DFT results

Within SevenNet-l3i5 (machine-learned potential), Rh2CoSb (rhodium cobalt antimonide) in No. 139 is found to have a cell volume of 118.8 Å³ and a number of formula units Z of 2.

Within r2SCAN, intermetallic Zr3Nb3Ir2 in No. 25 is found to have a cell volume of 146.3 Å³ and a number of formula units Z of 1.

intermetallic Ca3Ni8Cu in No. 160 was studied in r2SCAN, where its cell volume (hexagonal axes) equals 507.2 Å³ and its number of formula units Z equals 3.

NiNb2O6 (nickel niobium oxide) in No. 65 was studied in SevenNet-0 (machine-learned potential) (remark: not the ground state), where its cell volume equals 427.2 Å³ and its number of formula units Z equals 4.

D022 TaAl3 in No. 139 was studied in PET-MAD-S 1.6 (machine-learned potential), where its cell volume equals 124.9 Å³ and its number of formula units Z equals 2.

Within r2SCAN+rVV10, intermetallic Pt2CuSn2 in No. 164 is found to have a cell volume of 92.15 Å³ and a number of atoms in the cell of 5.

Within PET-MAD-S 1.6+D3(BJ) (machine-learned potential), β-NaS in P63/mmc is found to have a cell volume of 169.6 Å³, a number of atoms in the cell of 8 and a volume per atom of 21.20 Å³.

ordered Sr5Ge1.5Si1.5 in No. 22 was studied in PET-OMAD-S (machine-learned potential), where its cell volume equals 2005 Å³ and its number of atoms in the cell equals 64.

Within r2SCAN, intermetallic HfZr6In5 in No. 10 is found to have a cell volume of 265.4 Å³ and a number of formula units Z of 1.

Within PBEsol, intermetallic Cu2PdSn in No. 123 is found to have a cell volume of 57.88 Å³, a number of atoms in the cell of 4 and a volume per atom of 14.47 Å³.

Y6CN2 in C2/m was studied in r2SCAN+rVV10, where its cell volume (Z = 2) equals 389.3 Å³.

Within rev-vdW-DF2, orthorhombic SiP in Cmc21 is found to have a cell volume of 983.0 Å³ and a number of atoms in the cell of 48.

Within r2SCAN+D4, PbFCl-type ZrOS is found to have a cell volume (6 atoms) of 82.08 Å³.

Ba2TiPbO6 (barium titanium lead oxide) in No. 123 was studied in PBE, where its cell volume (10 atoms) equals 146.7 Å³.

GaI3 (gallium iodide) in No. 36 was studied in r2SCAN, where its cell volume (Z = 4) equals 720.0 Å³ and its volume per atom equals 45.00 Å³.

Within PBE, Ni in Im-3m is found to have a cell volume of 21.95 Å³ and a number of atoms in the cell of 2.

Ti7In2Ga2B8 (titanium indium gallium boride) in No. 187 was studied in r2SCAN, where its cell volume (19 atoms) equals 232.2 Å³.

rutile WO2 was studied in PET-MAD-S 1.6 (machine-learned potential), where its cell volume equals 65.97 Å³ and its number of formula units Z equals 2.

Ir2Si (iridium silicide) in No. 62 was studied in PET-MAD-S 1.6 (machine-learned potential), where its cell volume (12 atoms) equals 161.2 Å³ and its volume per atom equals 13.43 Å³.

lonsdaleite (C) was studied in revPBE, where its cell volume (4 atoms) equals 23.36 Å³.

pyrite-type MnTe2 in No. 205 was studied in vdW-DF-cx, where its cell volume equals 268.8 Å³, its number of formula units Z equals 4 and its volume per atom equals 22.40 Å³.

CaZn3O4 (calcium zinc oxide) in No. 38 was studied in rigid-ion Morse (force field), where its cell volume equals 220.0 Å³, its number of atoms in the cell equals 16 and its volume per atom equals 13.75 Å³.

Within PBEsol, TmCoGe (thulium cobalt germanide) in No. 62 is found to have a cell volume (12 atoms) of 194.6 Å³.

SrCoRuO5 (strontium cobalt ruthenium oxide) in No. 15 was studied in r2SCAN, where its cell volume equals 410.2 Å³ and its number of formula units Z equals 4.

Within r2SCAN, Ga2RuO5 in P-1 is found to have a cell volume (32 atoms) of 359.4 Å³ and a volume per atom of 11.23 Å³.

intermetallic MgAg5 in No. 189 was studied in SevenNet-l3i5 (machine-learned potential), where its cell volume (6 atoms) equals 108.5 Å³.

Within r2SCAN+rVV10, SrLu2O2F4 in No. 14 is found to have a cell volume of 248.8 Å³, a number of atoms in the cell of 18 and a volume per atom of 13.82 Å³.

Within r2SCAN, intermetallic ZrTi2Nb3Ni9 in No. 1 is found to have a cell volume of 200.4 Å³, a number of atoms in the cell of 15 and a volume per atom of 13.36 Å³.

Within PET-OMat-S+D3(BJ) (machine-learned potential), Bi3InSe3Te3 in No. 160 is found to have a cell volume (hexagonal axes, Z = 3) of 901.4 Å³.

MgY2HfO6 in P21/c was studied in r2SCAN+D3(BJ), where its cell volume equals 239.5 Å³ and its number of formula units Z equals 2.

Within r2SCAN, Y13Rh4Sb9Te4 in No. 146 is found to have a cell volume (hexagonal axes, 90 atoms) of 2496 Å³.

GaAl2P3 (gallium aluminum phosphide) in No. 9 was studied in r2SCAN, where its cell volume equals 490.3 Å³ and its number of atoms in the cell equals 24.